DFT results

compound  symmetry  system  functional  remark  highest zone-center phonon [cm⁻¹]
Ba2Bi2O5  P2_1/c  -  DFT (r2SCAN)  without LO-TO splitting  596
Ti2VAg  P4_2/mmc  -  DFT (PBEsol)  without LO-TO splitting  335
natrotantite (Na2Ta4O11)  -  -  DFT (r2SCAN)  without LO-TO splitting  892
Ruddlesden-Popper Sr3Fe2O6  -  +3% [001]/[110] shear strain  PET-OMat-S (machine-learned potential)  not the ground state; without LO-TO splitting  626